Calculated properties

Calculations on YMn2Ge2 (I4/mmm) with r2SCAN yield an Y 4d partial density of states at the Fermi level per eV per Y atom of 0.65, a Mn 3d partial density of states at the Fermi level per eV per Mn atom of 0.57, a Ge 4s partial density of states at the Fermi level per eV per Ge atom of 0.029 and a Ge 4p partial density of states at the Fermi level per eV per Ge atom of 0.17.
With r2SCAN, we obtain for Mg6Au5Ge (Cmmm) an Au 5d partial density of states at the Fermi level per eV per Au atom of 0.049, a Ge 4s partial density of states at the Fermi level per eV per Ge atom of 0.039 and a Ge 4p partial density of states at the Fermi level per eV per Ge atom of 0.52.
With r²SCAN+rVV10, we obtain for AgCuScSe3 (Cmcm) an Ag 4d partial density of states at the Fermi level per eV per Ag atom of 0.22, a Cu 3d partial density of states at the Fermi level per eV per Cu atom of 0.56, a Sc 3d partial density of states at the Fermi level per eV per Sc atom of 0.18 and a Se 4p partial density of states at the Fermi level per eV per Se atom of 0.72.
With r2SCAN, we obtain for Mg2Pd8As (Immm) a Pd 4d partial density of states at the Fermi level per eV per Pd atom of 0.23, an As 4s partial density of states at the Fermi level per eV per As atom of 0.058 and an As 4p partial density of states at the Fermi level per eV per As atom of 0.48.
Calculations on SrAgZn (Pnma) with r2SCAN yield a Sr 4d partial density of states at the Fermi level per eV per Sr atom of 0.76, an Ag 4d partial density of states at the Fermi level per eV per Ag atom of 0.034 and a Zn 3d partial density of states at the Fermi level per eV per Zn atom of 0.004.
Calculations on La5Ga2Bi2 (Cmce) with r²SCAN+rVV10 yield a La 5d partial density of states at the Fermi level per eV per La atom of 0.75, a La 4f partial density of states at the Fermi level per eV per La atom of 0.050, a Ga 4s partial density of states at the Fermi level per eV per Ga atom of 0.008, a Ga 4p partial density of states at the Fermi level per eV per Ga atom of 0.26, a Bi 6s partial density of states at the Fermi level per eV per Bi atom of 0.007 and a Bi 6p partial density of states at the Fermi level per eV per Bi atom of 0.051.
Calculations on PdPt2Ga2 (C2/m) with r2SCAN yield a Pd 4d partial density of states at the Fermi level per eV per Pd atom of 0.13, a Pt 5d partial density of states at the Fermi level per eV per Pt atom of 0.18, a Ga 4s partial density of states at the Fermi level per eV per Ga atom of 0.067 and a Ga 4p partial density of states at the Fermi level per eV per Ga atom of 0.22.
With r2SCAN, we obtain for Mn2CoGe (P4/mmm) a Mn 3d partial density of states at the Fermi level per eV per Mn atom of 0.25, a Co 3d partial density of states at the Fermi level per eV per Co atom of 0.15, a Ge 4s partial density of states at the Fermi level per eV per Ge atom of 0.046 and a Ge 4p partial density of states at the Fermi level per eV per Ge atom of 0.29.
Calculations on Ti3W (P2_1/m) with r2SCAN yield a Ti 3d partial density of states at the Fermi level per eV per Ti atom of 1.40 and a W 5d partial density of states at the Fermi level per eV per W atom of 0.67.
With r2SCAN, we obtain for Hf3Ag4 (I4/mmm) a Hf 5d partial density of states at the Fermi level per eV per Hf atom of 0.49 and an Ag 4d partial density of states at the Fermi level per eV per Ag atom of 0.026.
Calculations on YCu3Au2 (P6/mmm) with r2SCAN yield an Y 4d partial density of states at the Fermi level per eV per Y atom of 0.68, a Cu 3d partial density of states at the Fermi level per eV per Cu atom of 0.13 and an Au 5d partial density of states at the Fermi level per eV per Au atom of 0.071.
Calculations on TmMnGe (P-62m) with r2SCAN yield a Tm 5d partial density of states at the Fermi level per eV per Tm atom of 0.85, a Mn 3d partial density of states at the Fermi level per eV per Mn atom of 0.89, a Ge 4s partial density of states at the Fermi level per eV per Ge atom of 0.013 and a Ge 4p partial density of states at the Fermi level per eV per Ge atom of 0.14.